Computed values

crystal & symmetry & case & functional & remark & result \\
\hline
Ca$_2$SrF$_6$ & I4/mmm & conduction electrons & r2SCAN+SOC & - & Seebeck coefficient at 300 K (doping 1e+18 per cm³) -427 μV/K; Seebeck coefficient at 300 K (doping 1e+19 per cm³) -234 μV/K; Seebeck coefficient at 300 K (doping 1e+20 per cm³) -80 μV/K \\
In$_2$Te$_5$(I) & - & conduction electrons & HSE06+SOC & - & Seebeck coefficient at 300 K (doping 1e+18 per cm³) -415 μV/K; Seebeck coefficient at 300 K (doping 1e+19 per cm³) -227 μV/K; Seebeck coefficient at 300 K (doping 1e+20 per cm³) -90 μV/K \\
Ga$_2$MgTe$_4$ & I$\bar{4}$ & p-type carriers & r2SCAN+SOC & - & Seebeck coefficient at 300 K (doping 1e+18 per cm³) 512 μV/K; Seebeck coefficient at 300 K (doping 1e+19 per cm³) 316 μV/K; Seebeck coefficient at 300 K (doping 1e+20 per cm³) 138 μV/K; Seebeck coefficient at 300 K (doping 1e+21 per cm³) 41 μV/K \\
CaC$_2$-III & C2/m & p-type carriers & r2SCAN+SOC & - & Seebeck coefficient at 300 K (doping 1e+18 per cm³) 743 μV/K; Seebeck coefficient at 300 K (doping 1e+19 per cm³) 545 μV/K; Seebeck coefficient at 300 K (doping 1e+20 per cm³) 348 μV/K; Seebeck coefficient at 300 K (doping 1e+21 per cm³) 163 μV/K \\
YBa$_3$B$_9$O$_{18}$ & P6$_3$/m & conduction electrons & HSE06+SOC & - & Seebeck coefficient at 300 K (doping 1e+18 per cm³) -413 μV/K; Seebeck coefficient at 300 K (doping 1e+19 per cm³) -220 μV/K \\
Mg2ZnSeS2 & Cmc21 & electrons & HSE06+SOC & - & Seebeck coefficient at 300 K (doping 1e+18 per cm³) -304 μV/K; Seebeck coefficient at 300 K (doping 1e+19 per cm³) -128 μV/K; Seebeck coefficient at 300 K (doping 1e+20 per cm³) -33 μV/K \\
Ti3TeO8 & P1 & holes & r2SCAN+SOC & The holes are so heavy that they may hop rather than move in bands, which the calculation assumes & Seebeck coefficient at 300 K (doping 1e+18 per cm³) 723 μV/K; Seebeck coefficient at 300 K (doping 1e+19 per cm³) 525 μV/K; Seebeck coefficient at 300 K (doping 1e+20 per cm³) 327 μV/K; Seebeck coefficient at 300 K (doping 1e+21 per cm³) 136 μV/K \\
Bi14Mo5O36 & C2 & electrons & hybrid DFT (HSE06) & - & Seebeck coefficient at 300 K (doping 1e+18 per cm³) -605 μV/K; Seebeck coefficient at 300 K (doping 1e+19 per cm³) -408 μV/K; Seebeck coefficient at 300 K (doping 1e+20 per cm³) -216 μV/K; Seebeck coefficient at 300 K (doping 1e+21 per cm³) -56 μV/K \\
CdC$_6$O$_4$Cl$_2$·3H$_2$O & C2/c & p-type carriers & HSE06+SOC & The holes are so heavy that they may hop rather than move in bands, which the calculation assumes & Seebeck coefficient at 300 K (doping 1e+18 per cm³) 697 μV/K; Seebeck coefficient at 300 K (doping 1e+19 per cm³) 499 μV/K; Seebeck coefficient at 300 K (doping 1e+20 per cm³) 300 μV/K; Seebeck coefficient at 300 K (doping 1e+21 per cm³) 105 μV/K \\
Ag$_3$AsS$_4$ & Pmn2$_1$ & p-type carriers & r2SCAN+SOC & The undoped crystal's own electrons and holes change the coefficient by 10 μV/K or more up to 10¹⁹ per cm³ at 900 K, and the second set's often at heavier doping and lower temperature too. Those values hang on the gap, and on giving electrons and holes the same relaxation time. r2SCAN usually makes a gap too narrow. HSE06 gives these bands a gap of 1.56 eV & Seebeck coefficient at 300 K (doping 1e+18 per cm³) 583 μV/K; Seebeck coefficient at 300 K (doping 1e+19 per cm³) 386 μV/K; Seebeck coefficient at 300 K (doping 1e+20 per cm³) 202 μV/K; Seebeck coefficient at 300 K (doping 1e+21 per cm³) 72 μV/K \\
BiS$_2$ & C2/m & p-type carriers & HSE06+SOC & - & Seebeck coefficient at 300 K (doping 1e+18 per cm³) 514 μV/K; Seebeck coefficient at 300 K (doping 1e+19 per cm³) 322 μV/K; Seebeck coefficient at 300 K (doping 1e+20 per cm³) 162 μV/K; Seebeck coefficient at 300 K (doping 1e+21 per cm³) 50 μV/K \\
CdBaGe & P6$_3$/mmc & conduction electrons & r2SCAN+SOC & The undoped crystal's own electrons and holes change the coefficient by 10 μV/K or more up to 10²⁰ per cm³ at 300 K, up to 10²¹ at 600 K and up to 10²¹ at 900 K, and the second set's often at heavier doping and lower temperature too. Those values hang on the overlap, and on giving electrons and holes the same relaxation time. r2SCAN can close a real gap. HSE06 gives these bands no gap & Seebeck coefficient at 300 K (doping 1e+18 per cm³) -8 μV/K; Seebeck coefficient at 300 K (doping 1e+19 per cm³) -9 μV/K; Seebeck coefficient at 300 K (doping 1e+20 per cm³) -17 μV/K; Seebeck coefficient at 300 K (doping 1e+21 per cm³) -40 μV/K \\
MoYN$_3$ & Ama2 & conduction electrons & HSE06+SOC & - & Seebeck coefficient at 300 K (doping 1e+18 per cm³) -538 μV/K; Seebeck coefficient at 300 K (doping 1e+19 per cm³) -342 μV/K; Seebeck coefficient at 300 K (doping 1e+20 per cm³) -155 μV/K; Seebeck coefficient at 300 K (doping 1e+21 per cm³) -25 μV/K \\
clinopyroxene MgCaGe$_2$O$_6$ & - & p-type carriers & HSE06+SOC & - & Seebeck coefficient at 300 K (doping 1e+18 per cm³) 657 μV/K; Seebeck coefficient at 300 K (doping 1e+19 per cm³) 459 μV/K; Seebeck coefficient at 300 K (doping 1e+20 per cm³) 267 μV/K; Seebeck coefficient at 300 K (doping 1e+21 per cm³) 111 μV/K \\
Sr$_3$P$_3$N$_7$ & P2/c & p-type carriers & r2SCAN+SOC & - & Seebeck coefficient at 300 K (doping 1e+18 per cm³) 655 μV/K; Seebeck coefficient at 300 K (doping 1e+19 per cm³) 457 μV/K; Seebeck coefficient at 300 K (doping 1e+20 per cm³) 262 μV/K; Seebeck coefficient at 300 K (doping 1e+21 per cm³) 83 μV/K \\
In$_4$RhCa & Pmma & p-type carriers & r2SCAN+SOC & The undoped crystal's own electrons and holes change the coefficient by 10 μV/K or more up to 10²¹ per cm³ at 300 K, up to 10²¹ at 600 K and up to 10²¹ at 900 K, and the second set's often at heavier doping and lower temperature too. Those values, of which some even have their sign reversed, hang on the overlap, and on giving electrons and holes the same relaxation time. HSE06 gives these bands no gap & Seebeck coefficient at 300 K (doping 1e+18 per cm³) 0 μV/K; Seebeck coefficient at 300 K (doping 1e+19 per cm³) 0 μV/K; Seebeck coefficient at 300 K (doping 1e+20 per cm³) 0 μV/K; Seebeck coefficient at 300 K (doping 1e+21 per cm³) -1 μV/K \\